Calculated properties

* Cs<sub>8</sub>Zr<sub>4</sub>Ti<sub>6</sub>Ge<sub>6</sub>O<sub>35</sub>Te (space group P1, triclinic): hybrid DFT (HSE06) calculated electronic band gap 3.4 eV
* high-temperature GeS<sub>2</sub>: r2SCAN+rVV10 elastic constant C<sub>11</sub> 57.2 GPa, elastic constant C<sub>12</sub> 6.1 GPa, elastic constant C<sub>13</sub> 3.3 GPa, elastic constant C<sub>22</sub> 57.2 GPa, elastic constant C<sub>23</sub> 3.6 GPa, elastic constant C<sub>33</sub> 17.2 GPa
* La<sub>3</sub>PrZr<sub>4</sub>O<sub>14</sub> (space group R-3m, rhombohedral): DFT (r2SCAN) (remark: 4f levels left out) E above hull 0.0 meV per atom, D<sub>calc</sub> 6.04 g/cc
* SrHf<sub>2</sub>F<sub>11</sub> (space group Ibam, orthorhombic): DFT (r2SCAN) (remark: has imaginary modes; may be too low, without LO-TO splitting) high-frequency edge of the phonon DOS 612 1/cm
* Ta<sub>10</sub>Nb<sub>3</sub> (space group P-1, triclinic): DFT (r2SCAN) average QTAIM charge of Ta -0.03 e, average QTAIM charge of Nb 0.09 e
* Pd<sub>5</sub>B<sub>2</sub> (space group C2/c, monoclinic): DFT (r2SCAN) ω<sub>p</sub> 4.3 eV, root-mean-square Fermi velocity 0.54 ×10⁶ m/s, logarithmic average phonon frequency ω<sub>log</sub> 17 meV, ħω̄_2 27 meV, Eliashberg function moment 2∫ω α²F(ω) dω 220 meV², phonon energy ħω where cumulative λ(ω) reaches λ/2 14 meV
* Mg2Pd3Sn (space group P-3m1), (10-10) surface, 3.9 Å film: DFT (PBEsol) E<sub>surf</sub> 1.3 J m⁻²
* Zn<sub>5</sub>Cu<sub>4</sub> (space group I4/mmm, tetragonal), at 4 gigapascals: DFT (PBEsol) (remark: without LO-TO splitting) maximum zone-center phonon frequency (no LO-TO splitting) 217 1/cm
* Au<sub>3</sub>ScO<sub>6</sub> (space group P-1, triclinic): DFT (r2SCAN) mean longitudinal optical phonon energy 47 meV
* SrRhIrSn<sub>2</sub> (space group P4/nmm, tetragonal): DFT (r2SCAN) ρλ figure of merit along the worst transport axis 59.6 ×10⁻¹⁶ Ω m²
* Mg5Te4S (space group I-4m2): r2SCAN + spin-orbit coupling spin-orbit-induced spin splitting in the valence band 0.00 meV, magnitude of the conduction-band spin splitting 0.00 meV
* K<sub>3</sub>Cu<sub>2</sub>MgF<sub>9</sub> (space group Pmmm, orthorhombic): r2SCAN+U average QTAIM atomic volume of K 17.2 Å^3, average QTAIM atomic volume of Cu 8.5 Å^3, average QTAIM atomic volume of Mg 4.4 Å^3, average QTAIM atomic volume of F 13.4 Å^3
* AgGa<sub>2</sub> (space group P4/mmm, tetragonal): DFT (r2SCAN) compression modulus 73 GPa
* double perovskite Ba<sub>2</sub>YTaO<sub>6</sub> (space group Fm-3m, cubic): DFT (r2SCAN) ΔH<sub>f</sub> -3.5 eV per atom
* RbTl2UBr6 (space group No. 146): r2SCAN+U shifted to the HSE06 gap n<sub>⊥c</sub> (λ = 589 nm) 1.90, refractive index n<sub>c</sub> at 589 nm 1.88
* Al<sub>11</sub>O<sub>15</sub>N (space group P1, triclinic): DFT (r2SCAN) hole effective mass in the Fröhlich model 4.7 m_e, electron Fröhlich mass 0.40 m_e
* GeSbSe (space group Pnna, orthorhombic): r2SCAN+rVV10 VBM-referenced center of mass of the occupied Sb 5p partial DOS -2.29 eV, selenium 4p occupation number per atom 4.4, VBM-referenced center of mass of the occupied Se 4p partial DOS -2.39 eV
* LiNd<sub>5</sub>Se<sub>8</sub> (space group I-4, tetragonal): r2SCAN+rVV10 conduction-band effective mass 0.60 m_e
* PdTe (0001) [P6<sub>3</sub>/mmc] on a Pd<sub>3</sub>B (010) [Pnma] substrate: r2SCAN+rVV10 ideal work of separation (W<sub>sep</sub>) 2.32 J m⁻², d<sub>min</sub> (film–substrate) 2.49 Å, Φ(PdTe) − Φ(Pd<sub>3</sub>B) 0.387 eV
* HoRhSn (space group P-62m): DFT (r2SCAN) (remark: metallic, and in good metals electrons carry most of the heat) B/G 2.53, speed of sound (longitudinal) 4.19 km s⁻¹, transverse speed of sound 2.13 km s⁻¹, v<sub>m</sub> 2.39 km s⁻¹, Debye temperature 260 K, minimum lattice thermal conductivity 0.63 W/(m K)
* Ba<sub>3</sub>Ta<sub>6</sub>Si<sub>4</sub>O<sub>26</sub> (space group P-62m, hexagonal): DFT (r2SCAN) (remark: signs depend on the cell's orientation) ionic part of the EO coefficient r<sub>11</sub> -0.37 pm/V
* tetragonal perovskite BaPbO<sub>3</sub>: r2SCAN + spin-orbit coupling spin-orbit-induced spin splitting in the valence band 0.00 meV, α (VB spin splitting) 0.00 eV Å, magnitude of the conduction-band spin splitting 0.00 meV, conduction-band spin-splitting coefficient α 0.00 eV Å
* 1T-ZrTe<sub>2</sub>: r2SCAN+rVV10 compression modulus 27 GPa
* IrNiCuAl (space group Pmmm, orthorhombic): DFT (r2SCAN) ΔH<sub>f</sub> -0.4 eV per atom